Computed values

Rb2NpO4(O2) (space group Immm); r2SCAN meta-GGA; electron DOS mass m_de 30 m₀; effective density of states at the conduction band edge at 300 K 4.1e+21 cm⁻³; ΔE to next CB (same spin) 0.63 eV; hole effective mass 20 m₀; m*_DOS,h 14 m₀; valence-band effective DOS at 300 K 1.3e+21 cm⁻³
AlBO3 (aluminum orthoborate) (space group C2/m); r2SCAN meta-GGA; modulus of rigidity (G) 188 GPa; tensile modulus 453 GPa
CuFe2Si (space group Fm-3m); r2SCAN meta-GGA; density of states within about 0.2 eV of the Fermi energy 0.875 states/eV per atom; avg. Fermi velocity v_F 3.523 10⁵ m/s; DOS spin polarization near E_F -63.80 %; largest atomic spin magnetic moment 2.485 Bohr magnetons
Sn5W8O22 (tin tungsten oxide) (space group P6_3/m), W vacancy defect (Vac_W), 12i site at (0.06, 0.22, 0.56), under the growth conditions most favorable for the defect; r2SCAN with HSE06 band edges (remark: further charges may be stable); formation energy E_f of the defect with charge +4 for a Fermi level at the top of the valence band 3.01 eV; formation energy E_f of the defect with charge +3 for a Fermi level at the top of the valence band 3.47 eV; formation energy E_f of the defect with charge +2 for a Fermi level at the top of the valence band 3.64 eV; formation energy E_f of the defect with charge +1 for a Fermi level at the top of the valence band 4.57 eV; formation energy E_f of the defect with charge 0 for a Fermi level at the top of the valence band 5.14 eV; formation energy E_f of the defect with charge -1 for a Fermi level at the top of the valence band 6.37 eV
orthorhombic SrH2(100)/orthorhombic AlGaN2(100) [wurtzite (11-20)]; r2SCAN+rVV10; separation work 2.28 J/m^2; closest atomic contact across the interface 1.69 angstrom; interfacial dipole -1.23 eV
RhAg2Ga8 (space group C2/m); r2SCAN meta-GGA; ε′(633 nm) -10; dielectric loss factor ε″ at 633 nm wavelength 40
Cu-Ag-In compound Cu3AgIn (space group Cm), at 20 GPa; r2SCAN+D3(BJ)-ATM; cell volume per atom 12.8 Å3/atom
NaAlSiO4 (space group P213); r2SCAN shifted to the HSE06 gap; n_∞ 1.48; ε_∞ 2.18; refractive index at 589 nm 1.49; Abbe number V_d 73; photon energy hν at the 1 per micron onset of direct absorption 7.54 eV; computed absorption onset energy minus bandgap 1.23 eV [experiment: NaAlSiO4 (nephelite, P63): refractive index = 1.537 (at 589 nm, single value)]
PmPuO4 (space group R-3m); r2SCAN+U; local magnetic moment on Pu excluding 4f moments 2.89 Bohr magnetons
BaTiTeO6 (space group P-31c); r2SCAN meta-GGA; wavenumber of the most intense infrared band 423 cm^-1; maximum IR mode intensity 1952 km/mol; total infrared intensity 7746 km/mol; highest infrared-active longitudinal optical mode frequency 723 cm^-1
ordered CaTe0.2S0.8 (space group I4/mmm); r2SCAN meta-GGA; modulus of rigidity (G) 38 GPa; tensile modulus 91 GPa
Ir-Rh compound IrRh3 (space group I4/mmm), Au at the Rh position (Au_Rh) (site 1 of 2), substitution level 1/24; vdW-DF-cx (remark: doubtful: it includes the strain energy of another functional's geometry); substitutional energy 0.82 eV